Computed values

monoclinic Re₂Yb₅O₁₂ [C2/m]; r²SCAN; magnetization: 0.19 T; P(EF): -93 %
orthorhombic Al₂Sc₅Te₂ [Cmce]; r²SCAN; magnetization: 0.096 T; P(EF): 25 %
orthorhombic LiVH₂P₂O₈ [P2₁2₁2]; r2SCAN+U; magnetization: 0.17 T
cubic PtRhMnSc [F-43m]; r²SCAN; magnetization: 0.90 T; P(EF): 39 %